Computed values

Task: estimate the r2SCAN result for Hf₅Rh₄Zn in P4/mmm.
Answer: unscreened Drude plasma energy 5.04 eV, lowest unscreened intraband plasma energy over electric-field directions 3.19 eV, lowest plasmon frequency 12.55 eV, plasmonic quality factor −ε1/ε2 at 633 nm 0.31, solar absorptance αs (opaque) 40 % and T_vis of a 10 nm film 34 %

Q: What does r2SCAN+rVV10 give for Y₄PtAuSe₂ in P2/m?
A: The unscreened Drude plasma energy is 3.39 eV, the lowest unscreened intraband plasma energy over electric-field directions is 3.17 eV, the lowest plasmon frequency is 12.48 eV, the solar absorptance αs (opaque) is 54 %, the T_vis of a 10 nm film is 55 % and the hyperbolic bandwidth is 0.00 eV.

Task: estimate the r2SCAN result for Sc8Se3S4 in C2/m.
Answer: unscreened Drude plasma energy 2.65 eV, lowest unscreened intraband plasma energy over electric-field directions 2.43 eV, plasmonic quality factor −ε1/ε2 at 633 nm 0.76, solar absorptance αs (opaque) 42 %, T_vis of a 10 nm film 52 % and interband ε2 averaged over 800–2500 nm 32

Task: estimate the r2SCAN result for CaPt₄Ge₁₂ in Im3̄.
Answer: unscreened Drude plasma energy 3.55 eV, lowest plasmon frequency 17.26 eV, plasmonic quality factor −ε1/ε2 at 633 nm 0.00, solar absorptance αs (opaque) 37 %, T_vis of a 10 nm film 31 % and interband ε2 averaged over 800–2500 nm 56